Calculated properties

* Y3AgGa12 [P4/mmm]: DFT-r2SCAN elastic shear modulus 31.2 GPa, Young's modulus of elasticity 81.6 GPa, negative ratio of transverse to axial strain 0.31, density 6.68 g/cm^3, B 70.5 GPa, universal anisotropy index A^U 0.19
* Sr3LaMnCrO8 [Amm2]: r²SCAN+U and HSE06 high-frequency dielectric constant 4.56, phonon contribution to the static permittivity 14.9, refractive index 2.13, double refraction 0.016, sub-gap reflectivity R 0.131, electronic contribution to the polarizability 23.7 Å³ per formula unit
* (10-17) ordered MgSe0.5S0.5 surface [R-3m]: r²SCAN+rVV10 surface ionization potential 5.01 eV
* LiCrO2 [Cmc21]: r²SCAN+U net magnetic moment μ 0.00 Bohr magnetons per atom
* CaGa2O4 [P21/c], F on O's site, site 4e at 0.03 0.53 0.82, in the growth that favours it most: r²SCAN with HSE06 band edges ΔEf(q = +1) with the Fermi energy at the VBM -2.38 eV, ΔEf(q = -1) with the Fermi energy at the VBM 5.85 eV
* zinc-blende SiGe [F-43m], As on Si's site next to a vacancy of Si, an ordered alloy: DFT-HSE06 (remark: As_Si–v_Si(0) can rearrange into a lower defect) binding energy Eb (> 0 is attractive) for neutral defects 1.12 eV
* Y2CuAuAl6 [P4mm]: DFT-r2SCAN dNN(Cu–Al) 2.34 angstrom, dNN(Au–Al) 2.45 angstrom, dNN(Y–Al) 3.10 angstrom
* Zr16B [P-3m1], spin polarization neglected: DFT-r2SCAN formation energy -0.03 eV/atom
* Zr10In3Sb3 [P-62m]: DFT-r2SCAN n(Sb 5s) per atom summed over filled states 1.4, centre of gravity of the occupied Sb 5s states with respect to the Fermi energy -10.42 eV, n(Sb 5p) per atom summed over filled states 3.5, centre of gravity of the occupied Sb 5p states with respect to the Fermi energy -3.73 eV
* CoIr [P3m1]: DFT-PBEsol mean density of states in a window of roughly ±0.2 eV centred on EF 1.078 states/eV per atom, mean carrier speed at the Fermi energy 3.464 10⁵ m/s, spin polarization near EF -21.68 %, largest on-site spin moment 1.585 μB, MCA energy (positive for easy-axis anisotropy) -0.089 meV/atom, magnetocrystalline anisotropy energy per unit volume (positive values favor an easy axis) -1.141 MJ/m³
* Mg2TaN3 [Cmc21], at T = 600 K: DFT-r2SCAN 100 × F_cubic/F_harmonic at classical thermal displacements 20, percentage of the inverse lifetime of heat-carrying phonons due to four-phonon collisions 5, percentage contribution of tunneling to thermal conductivity 2
* tolovkite (IrSbS) [P213]: r²SCAN + spin-orbit coupling intrinsic carrier concentration at 900 K 2.9e+16 cm⁻³
* BiSb3Te6 [R-3m], native Sb interstitial (Sb(i)), growth conditions giving the lowest defect formation energy: r²SCAN+rVV10 with HSE06 band edges (remark: further charges may be stable) ΔEf(q = +3) with the Fermi energy at the VBM 1.07 eV, ΔEf(q = +1) with the Fermi energy at the VBM 1.97 eV
* ordered Hf0.25Zr0.25Ti0.5NbGe [Amm2], +2% uniaxial deformation along [100]: DFT-PBEsol calculated electronic band gap 0.00 eV
* (110) WSTe surface [F-43m], 9.0 Å thick film: DFT-r2SCAN E_vac − EF 4.93 eV
* ScCuSi3 [P2/m]: DFT-r2SCAN elastic shear modulus 67.5 GPa, Young's modulus of elasticity 169 GPa, negative ratio of transverse to axial strain 0.25, density 4.04 g/cm^3, B 110 GPa, universal anisotropy index A^U 0.40
* Ba4P2Se [I41/amd]: r²SCAN+rVV10 shifted to the HSE06 gap calculated energy difference ΔE (absorption onset minus band gap) 0.44 eV, optical absorption edge at 10 μm⁻¹ (direct transitions only) 2.23 eV, linear absorption coefficient (direct transitions, 589 nm) 8.1 per μm, ideal solar cell efficiency η (thickness L = 0.5 μm, direct absorption) 19.0 %
* CoRhIr4 [Pmmn]: DFT-r2SCAN (remark: metallic, and in good metals electrons carry most of the heat) B/G ratio 1.68, compressional wave velocity 5.56 km/s, transverse acoustic velocity 3.20 km/s, mean acoustic wave velocity 3.56 km/s, T_Debye 443 K, lower limit of lattice thermal conductivity 1.2 W/m-K
* ordered PbCdS1.5Se0.5 [R-3m]: DFT-r2SCAN lowest ω_opt(Γ) (< 0 if imaginary) 42.48 cm^-1, directionally averaged lattice thermal conductivity κL at room temperature 1.052 W/m-K, lattice contribution to the thermal conductivity normal to the c axis at room temperature 1.052 W/m-K, lattice thermal conductivity in the c direction at room temperature 1.051 W/m-K, average κL at room temperature (isotopically pure) 1.053 W/m-K
* Bi3(Se2O5)(SeO3)3F [P21]: DFT-r2SCAN stiffness matrix element C44 25.2 GPa, stiffness matrix element C55 17.2 GPa, stiffness matrix element C66 20.8 GPa, stiffness matrix element C15 -1.9 GPa, stiffness matrix element C25 -4.2 GPa, stiffness matrix element C35 1.3 GPa
* ordered Sc3PSe1.5S0.5 [C2/m]: DFT-r2SCAN Sc 3d projected DOS at the Fermi level (states/eV per Sc atom) 0.68, P 3p projected DOS at the Fermi level (states/eV per P atom) 0.050, Se 4p projected DOS at the Fermi level (states/eV per Se atom) 0.064, S 3p projected DOS at the Fermi level (states/eV per S atom) 0.034
* MoO3/PbI2 heterobilayer: r²SCAN+rVV10 with HSE06 band edges (remark: unreliable, as it has next to no gap) conduction band offset ΔEc (positive if lower in PbI2) -1.87 eV
* Ge2P2S6 [Pc], S vacancy defect (Vac(S)), Wyckoff site 2a, x = 0.97, y = 0.23, z = 0.55: r²SCAN+rVV10 with HSE06 band edges (remark: further charges may be stable) emission linewidth at room temperature for hole capture by the -1 charge state 0.38 eV
* Ca4MgTe5 [R-3m]: DFT-PBEsol θD from the mean sound velocity 251.5 K